Calculated properties

[r2SCAN+rVV10] a-Ge₀.₀₉As₀.₁₉S₀.₇₂ (remark: a learned potential made the glass; this method failed its lab check; its conductivities tend to be low): kAF (T = 300 K) = 0.172 W m-1 K-1, thermal diffusivity α at 300 K = 0.125 mm²/s
[r2SCAN] LaPd (Cmcm): ⟨V_Bader⟩(La) = 23.5 Å^3, ⟨V_Bader⟩(Pd) = 27.8 Å^3